Calculated properties

| Compound | Symmetry | Case | Functional | Remark | Result |
|---|---|---|---|---|---|
| MnNiRuGe | F-43m | - | r2SCAN | - | bulk modulus 204 GPa |
| PrP5 | P21/m | at 300 K | r2SCAN | - | median free path (heat carriers) 57 nm; median speed (heat carriers) 2.8 km/s; median lifetime (heat carriers) 18 ps |
| V3Ru7 | Immm, #71 | - | r2SCAN | - | unscreened plasma energy of free electrons 3.84 eV; least unscreened plasma energy over polarisations 3.12 eV; lowest plasmon 10.90 eV; plasmonic quality −ε1/ε2 at 633 nm 0.03; sunlight absorbed by an opaque piece 30 %; daylight through a 10 nm film 7 % |
| Ca3MgO4 | Cmmm, #65 | O_{i} | r2SCAN with HSE06 band edges | further charges may be stable | zero phonon line (hole capture at charge -2) 3.32 eV; relaxation energy (hole capture at charge -2) 1.45 eV; emission peak if radiative (hole capture at charge -2) 1.87 eV; emission width at 300 K (hole capture at charge -2) 0.70 eV |